With DFT-PBEsol, we obtain for Cu2MgSiS2Se2 [#5] a cell volume V of 317.2 Å³ and a number of atoms in the cell of 16.

Calculations on Nb2LiKO6 [#38] with hybrid DFT (HSE06) yield a conventional cell volume of 252.0 Å³ and a number of formula units Z of 2.

With r²SCAN+D3(BJ), we obtain for C3H12GaN [#160] a unit cell volume (hexagonal axes) of 459.4 Å³ and a number of atoms in the cell of 51.

With DFT-PBEsol, we obtain for NbAgO3 [#227] a unit cell volume of 1141 Å³ and a number of atoms in the cell of 80.

With DFT-PBEsol, we obtain for Ba3PtO4 [I4/mmm] a conventional cell volume of 284.8 Å³, a number of formula units Z of 2 and a volume per atom of 17.80 Å³.

With r²SCAN+rVV10, we obtain for VO2F·H2O [#7] a volume of the conventional unit cell of 128.0 Å³, a number of formula units Z of 2 and a volume per atom of 9.140 Å³.

Calculations on Ag3MgLa4 [#47] with DFT (r2SCAN) yield a volume of the conventional unit cell of 228.8 Å³, a number of atoms in the cell of 8 and a volume per atom of 28.60 Å³.

With DFT (r2SCAN), we obtain for Co2LuSi2 [#139] a volume of the conventional unit cell (10 atoms) of 139.0 Å³ and a volume per atom of 13.90 Å³.

With r²SCAN+rVV10, we obtain for HgNO3 [#14] a unit cell volume of 287.4 Å³ and a number of atoms in the cell of 20.

With CHGNet 0.3.0 (machine-learned potential), we obtain for chalcopyrite MgSiAs2 [#122] a volume of the unit cell (16 atoms) of 380.5 Å³ and a volume per atom of 23.78 Å³.

With revPBE+D3, we obtain for Ga3Pr3Ge2O10S3 [#190] a cell volume V of 656.5 Å³ and a number of formula units Z of 2.

With PET-MAD-S 1.6 (machine-learned potential), we obtain for Ag2PdCa3 [#123] a cell volume V (6 atoms) of 142.4 Å³.

With HSE12s, we obtain for YMg2 [#227] a cell volume (24 atoms) of 631.1 Å³ and a volume per atom of 26.30 Å³.

With DFT (r2SCAN), we obtain for LuRbF4 [#174] a conventional cell volume (Z = 3) of 256.7 Å³ and a volume per atom of 14.26 Å³.

Calculations on body-centered cubic Au with rSCAN yield a unit cell volume (2 atoms) of 35.67 Å³.

Calculations on Cu2AgPt [#119] with DFT-PBE yield a conventional cell volume (8 atoms) of 115.8 Å³ and a volume per atom of 14.47 Å³.